Computed values

We ran r²SCAN on Zr3CuZn2 (space group P4/mmm, No. 123) and found that its elastic stiffness constant C11 is 140 GPa, its elastic stiffness constant C12 is 97.4 GPa, its elastic stiffness constant C13 is 107 GPa, its elastic stiffness constant C33 is 140 GPa, its elastic stiffness constant C44 is 54.6 GPa and its elastic stiffness constant C66 is 43.3 GPa.
We ran r2SCAN + SOC on Li2AgVCl6 (space group R3) and found that its V orbital magnetic moment (spin quantization axis along c) is -0.022 μ_B and its local orbital moment on V for spin quantisation along the a axis is -0.036 μ_B.
We ran r2SCAN+rVV10 on NaLiNpBr6 (space group P-31c, No. 163) and found that its shortest Li–Br bond length is 2.73 Å, its shortest Np–Br bond length is 2.76 Å and its shortest Na–Br bond length is 2.94 Å.
We ran r²SCAN on InAsO4·H2O (space group P-1, No. 2) and found that its rms displacement u_rms of As along [100] at T = 298 K is 0.076 Å, its root mean square displacement (RMSD) of As along the crystallographic b axis at 298 K is 0.071 Å, its r.m.s. amplitude of thermal vibration of As along the c-axis at T = 298 K is 0.074 Å, its rms displacement u_rms of O along [100] at T = 298 K is 0.099 Å, its root mean square displacement (RMSD) of O along the crystallographic b axis at 298 K is 0.097 Å and its r.m.s. amplitude of thermal vibration of O along the c-axis at T = 298 K is 0.117 Å.
We ran r²SCAN on a (100)-oriented surface of geversite (platinum diantimonide) (terminated by Sb over Pt) and found that its γ_surf is 0.84 J m⁻².
We ran r2SCAN+rVV10 on C14H8N2O4 (space group Pc, No. 7) and found that its elastic stiffness constant C44 is 1.9 GPa, its elastic stiffness constant C55 is 6.0 GPa, its elastic stiffness constant C66 is 3.6 GPa, its elastic stiffness constant C15 is -1.7 GPa, its elastic stiffness constant C25 is -0.4 GPa and its elastic stiffness constant C35 is 2.2 GPa.
We ran vdW-DF-cx on Ti2V2C3 (space group I4/mmm, No. 139) and found that its formation energy per atom is -0.67 eV per atom.
When MnFeNi4Ga2 (space group P4/mmm, No. 123) (+1% uniaxial strain along [001]) is calculated with HISS (remark: doubtful: it relaxed to a cell whose proportions differ from the given one's by over 8%), the near-Fermi-level density of states (DOS, window half-width ≈ 0.2 eV) is 0.185 states/eV per atom, the spin polarisation in the vicinity of the Fermi level is 28.95 %, the largest local magnetic moment (spin contribution) is 4.195 μ_B, the strain-induced change in total energy is 0.275 meV per atom and the stress along the uniaxial loading direction (positive for tension) is 1.181 GPa.
We ran r2SCAN+rVV10 on Fr2Ga2As2O (space group C2/m) and found that its average volume per atom is 26.9 A^3/atom.
When Sr4VMoO8 (space group C2/m, No. 12) is calculated with r2SCAN+U (remark: without LO-TO splitting), the maximum zone-center phonon frequency (no LO-TO splitting) is 712 cm^-1.
When Al3Ga3S6TeSe2 (space group Cm, No. 8) (+2% biaxial strain in the (001) plane) is calculated with r²SCAN (remark: doubtful), the average electron effective mass is 0.29 mₑ.
We ran r²SCAN on La2ReO5 (space group I4/m) (at 300 K) and found that its median free path of the heat carriers is 75 nm, its median speed of heat-carrying phonons is 2.7 km/s and its median phonon lifetime (heat-carrying modes) is 23 ps.
We ran r²SCAN on TaNbSi2P2 (space group P4mm) and found that its density of states at the Fermi energy including spin-orbit interaction is 0.23 per eV per atom and its cohesive energy per atom with spin-orbit coupling (SOC) is 5.68 eV per atom.
We ran r2SCAN+U on Rb2NpF6 (space group P-31m, No. 162) and found that its energy above the hull (EAH) is 54 meV per atom and its D_calc is 4.39 g/cm3.
When Ir5ZnGa4 (space group P4/mmm) is calculated with r²SCAN, the formation energy per atom is -0.44 eV per atom.
When Na3NiSc2O6 (space group C2/m, No. 12) is calculated with r2SCAN+U, the m_e* along b is 16 mₑ and the m_e* (⊥ ab) is 18 mₑ.
When thorium monoarsenide (ThAs) (space group Fm-3m, No. 225) is calculated with PBEsol + SOC, the Drude plasma energy is 5.3 eV, the rms electron speed at E_F is 0.63 ×10⁶ m/s, the logarithmic average phonon frequency ω_log is 13 meV, the Allen–Dynes root-mean-square phonon frequency ω_2 is 15 meV, the Eliashberg function moment 2∫ω α²F(ω) dω is 73 meV² and the energy below which phonons contribute 50% of the EPC constant λ is 12 meV.
When NiAs-type MoN (space group P63/mmc) is calculated with r²SCAN, the formation energy per atom is -0.48 eV per atom. Experimentally, MoN (phase not stated) has a formation enthalpy of -17 kcal/mol, or -0.369 eV/atom.
When I-42d CuInSe2(110) on F-43m CuI(110) is calculated with r2SCAN+rVV10, the work of separation is 0.734 J m⁻², the shortest interfacial contact distance is 2.34 Å and the dipole-induced potential shift at the interface is 0.193 eV.
When chalcopyrite ZnSnAs2 (space group I-42d) is calculated with r²SCAN, the Frohlich mass (hole) is 0.34 mₑ and the m_e* (Fröhlich model) is 0.029 mₑ.
When alpha-BP3N6 is calculated with r²SCAN, the electronic contribution to the dielectric constant is 4.28, the ionic part of the relative permittivity is 3.64, the index of refraction (n) is 2.07, the optical anisotropy Δn is 0.067, the below-gap reflectance is 0.121 and the α_e is 11.9 Å³ per formula unit.
We ran r2SCAN+SOC on InZrF5 (space group Imm2) (remark: doubtful) and found that its m_h* (harmonic average over directions) is 1.607 mₑ.
When Rb4CuCd3F12 (space group I4/mmm, No. 139) is calculated with r²SCAN, the shortest Cu–F bond length is 1.93 Å, the shortest Cd–F bond length is 2.15 Å and the shortest Rb–F bond length is 3.06 Å.
When amorphous SiMgON (30.4 at.% Si, 7.1 at.% Mg, 51.2 at.% O and 11.2 at.% N) is calculated with a learned potential, the mass density ρ_m is 2.523 g/cm3, the atomic number density ρ_0 is 75.793 atoms/nm³ and the average cation CN is 4.126.